Simulation summary

| Formula | Symmetry | Theory | Result |
|---|---|---|---|
| AsSTi | No. 71 | DFT-r2SCAN | stiffness coefficient c44 60.8 GPa; stiffness coefficient c55 97.5 GPa; stiffness coefficient c66 66.1 GPa |
| Ag6Ca2Sr | No. 191 | DFT-r2SCAN | stiffness coefficient c11 91.9 GPa; stiffness coefficient c12 59.3 GPa; stiffness coefficient c13 29.0 GPa; stiffness coefficient c33 43.5 GPa; stiffness coefficient c44 18.5 GPa |
| CaCuPtO4 | C2/c | DFT-r2SCAN | stiffness coefficient c11 144 GPa; stiffness coefficient c12 79.2 GPa; stiffness coefficient c13 108 GPa; stiffness coefficient c22 195 GPa; stiffness coefficient c23 122 GPa; stiffness coefficient c33 232 GPa |
| ErISe | No. 59 | r2SCAN+rVV10 | stiffness coefficient c44 11.6 GPa; stiffness coefficient c55 13.3 GPa; stiffness coefficient c66 21.7 GPa |
| BaS2O7 | P-1 | DFT-r2SCAN | stiffness coefficient c11 39.4 GPa; stiffness coefficient c12 12.3 GPa; stiffness coefficient c13 16.1 GPa; stiffness coefficient c22 33.2 GPa; stiffness coefficient c23 27.0 GPa; stiffness coefficient c33 38.4 GPa |
| Bi2CuO12Se4 | No. 14 | DFT-r2SCAN | stiffness coefficient c44 36.8 GPa; stiffness coefficient c55 20.3 GPa; stiffness coefficient c66 17.8 GPa; stiffness coefficient c15 -13.8 GPa; stiffness coefficient c25 1.8 GPa; stiffness coefficient c35 3.3 GPa |
| Cs3PuO4(OH)2·3H2O | No. 15 | DFT-r2SCAN | stiffness coefficient c44 9.2 GPa; stiffness coefficient c55 11.5 GPa; stiffness coefficient c66 11.7 GPa; stiffness coefficient c15 4.4 GPa; stiffness coefficient c25 -0.6 GPa; stiffness coefficient c35 7.1 GPa |
| In2Se2Te2Zn | No. 1 | r2SCAN+rVV10 | stiffness coefficient c24 -6.8 GPa; stiffness coefficient c25 0.0 GPa; stiffness coefficient c26 -0.2 GPa; stiffness coefficient c34 -6.8 GPa; stiffness coefficient c35 -0.2 GPa; stiffness coefficient c36 0.0 GPa |